Hg4InGa7O16 (Pmc21); an estimate of the branch point (r²SCAN+rVV10); charge neutrality level (CNL) measured from the top of the valence band: 2.42 eV